BiMnIn2S6 (P2_1/m)
functional: r2SCAN+rVV10
band centre from the valence band top (filled shells, In 5s): -6.04 eV
electrons per atom (filled shells, In 5p): 1.6
electrons per atom (filled shells, S 3p): 4.7
band centre from the valence band top (filled shells, S 3p): -2.17 eV

C26H34Br4Ru2 (P-1)
functional: r2SCAN+rVV10
band centre from the valence band top (filled shells, Br 4p): -1.95 eV